## Ta2B [I4/mcm]
r2SCAN results
total spin moment per formula unit: 0.00 μB

## monoclinic MnN4H8Cl2 [C2/m]
r2SCAN+rVV10 results
magnetic moment: 0.00 μB/formula unit

## tetragonal SnSr3O5 [I4/mcm]
r2SCAN+rVV10 results
net moment per formula unit: 0.00 μB

## trigonal Mg2CaAs2 [P-3m1]
HSE06 results
magnetic moment: 0.00 μB per formula unit